First-principles data

Within LDA, MgBeSe₂ (C2) is found to have a volume of the conventional unit cell of 164.8 Å³ and a number of atoms in the cell of 8.

monteponite (CdO) was studied in PET-OMat-S (machine-learned potential), where its volume of the conventional unit cell equals 109.5 Å³ and its number of atoms in the cell equals 8.

Within PBE+D3(BJ), InGa3Te4 (P3m1) is found to have a volume of the conventional unit cell of 248.2 Å³ and a number of formula units Z of 1.

Within PBE+D3(BJ), ZrPtSe4 (P-3m1) is found to have a volume of the conventional unit cell (Z = 1) of 133.5 Å³.

RhNbTaTi (F4̄3m) was studied in PBEsol, where its volume of the conventional unit cell (16 atoms) equals 252.0 Å³.

Within r2SCAN, Ga₃Ni₂ (P3̄m1) is found to have a volume of the conventional unit cell of 67.90 Å³ and a number of formula units Z of 1.

Nb₂CAs MAX phase (P6₃/mmc) was studied in r2SCAN, where its volume of the conventional unit cell equals 115.0 Å³ and its number of formula units Z equals 2.

Tl3ZrF7 (Fmm2) was studied in PBE0, where its volume of the conventional unit cell equals 876.9 Å³, its number of formula units Z equals 4 and its volume per atom equals 19.93 Å³.

Within MS2, fluorite-type LaH₂ is found to have a volume of the conventional unit cell (12 atoms) of 178.7 Å³ and a volume per atom of 14.89 Å³.

Within r2SCAN, Ni₂SrGe (Pmmn) is found to have a volume of the conventional unit cell (Z = 2) of 152.5 Å³ and a volume per atom of 19.06 Å³.

Zr₈Mg (I4/mmm) was studied in PBEsol, where its volume of the conventional unit cell equals 398.0 Å³ and its number of atoms in the cell equals 18.

PtV₂C (R3̄m) was studied in r2SCAN, where its volume of the conventional unit cell (hexagonal axes, 12 atoms) equals 140.9 Å³.

B19 PtTi (Pmma) was studied in HSE06, where its volume of the conventional unit cell (4 atoms) equals 61.17 Å³.

Within HSE06, FeHfScGe₂ (C2/m) is found to have a volume of the conventional unit cell (20 atoms) of 330.1 Å³.

Within r2SCAN+SOC, NbWSi₄ (P4/nmm) is found to have a volume of the conventional unit cell (Z = 2) of 167.8 Å³.

Within PET-MAD-S 1.6 (machine-learned potential), TiSi₅N₈ (I4̄) is found to have a volume of the conventional unit cell (28 atoms) of 281.6 Å³ and a volume per atom of 10.06 Å³.

HgNaB₂C₂ (P3̄m1) was studied in rVV10, where its volume of the conventional unit cell equals 70.64 Å³ and its number of formula units Z equals 1.

Within LDA, B2 AlNi (Pm3̄m) is found to have a volume of the conventional unit cell (2 atoms) of 22.82 Å³ and a volume per atom of 11.41 Å³.

K₂Hf₃O₈ (P2₁/m) was studied in r2SCAN0, where its volume of the conventional unit cell equals 380.9 Å³ and its number of formula units Z equals 2.

ZrGaAl2 (Fmmm) was studied in r2SCAN, where its volume of the conventional unit cell equals 279.3 Å³ and its number of atoms in the cell equals 16.

Within r2SCAN+U, Co₂Cs₂O₅ (Aea2) is found to have a volume of the conventional unit cell (Z = 4) of 772.9 Å³ and a volume per atom of 21.47 Å³.

La5Zn4Al (P4/mmm) was studied in r2SCAN, where its volume of the conventional unit cell equals 267.0 Å³, its number of atoms in the cell equals 10 and its volume per atom equals 26.70 Å³.

NiCoWSi₆ (P3m1) was studied in PBEsol, where its volume of the conventional unit cell (9 atoms) equals 123.2 Å³.

Within HSE06, BiGa₂Ni₄ZrHf₃Sb (C2) is found to have a volume of the conventional unit cell (Z = 2) of 428.9 Å³.